Calculated properties

Boltzmann equation in r2SCAN+U, with O's mass set to 51 run on VO in Pmmn, temperature: 300, mass of: O, mass: 51.0 (remark: without scattering by spins) finished: κl,avg (300 K, BTE, r2SCAN+U, mass of one element modified) = 67.12 W/(m·K), maximum directional κ_lat at T = 300 K from the phonon BTE with r²SCAN+U force constants and an artificial mass for one element = 81.37 W/(m·K), minimum over directions of the lattice thermal conductivity κl at 300 K from r2SCAN+U Boltzmann transport with mass substitution on one element = 59.61 W/(m·K), max/min anisotropy of κ_lat at 300 K from the r2SCAN+U phonon BTE with mass substitution on one element = 1.37, isotopically pure κ_lat at 300 K (orientational average, phonon BTE, r²SCAN+U, mass substitution on one element) = 67.67 W/(m·K), a-axis lattice thermal conductivity at 300 K (BTE, r2SCAN+U, atomic mass of one element modified) = 81.37 W/(m·K)
Boltzmann equation in r2SCAN+U, with Sc's mass set to 88.9 run on NiMnSc2O6 in P21/c, no. 14, temperature: 300, mass of: Sc, mass: 88.9 (remark: without scattering by spins) finished: κl,avg (300 K, BTE, r2SCAN+U, mass of one element modified) = 4.10 W/(m·K), maximum directional κ_lat at T = 300 K from the phonon BTE with r²SCAN+U force constants and an artificial mass for one element = 4.49 W/(m·K), minimum over directions of the lattice thermal conductivity κl at 300 K from r2SCAN+U Boltzmann transport with mass substitution on one element = 3.55 W/(m·K), max/min anisotropy of κ_lat at 300 K from the r2SCAN+U phonon BTE with mass substitution on one element = 1.27, isotopically pure κ_lat at 300 K (orientational average, phonon BTE, r²SCAN+U, mass substitution on one element) = 4.11 W/(m·K), a-axis lattice thermal conductivity at 300 K (BTE, r2SCAN+U, atomic mass of one element modified) = 4.26 W/(m·K)
Boltzmann equation in r2SCAN+U, with Pd's mass set to 58.7 run on Pd4Ta2O9 in P-3c1, temperature: 300, grain: 20, mass of: Pd, mass: 58.7 (remark: without scattering by spins) finished: κl,avg (300 K, BTE, r2SCAN+U, mass of one element modified) = 6.12 W/(m·K), maximum directional κ_lat at T = 300 K from the phonon BTE with r²SCAN+U force constants and an artificial mass for one element = 6.33 W/(m·K), minimum over directions of the lattice thermal conductivity κl at 300 K from r2SCAN+U Boltzmann transport with mass substitution on one element = 5.72 W/(m·K), max/min anisotropy of κ_lat at 300 K from the r2SCAN+U phonon BTE with mass substitution on one element = 1.11, isotopically pure κ_lat at 300 K (orientational average, phonon BTE, r²SCAN+U, mass substitution on one element) = 6.20 W/(m·K), a-axis lattice thermal conductivity at 300 K (BTE, r2SCAN+U, atomic mass of one element modified) = 6.33 W/(m·K)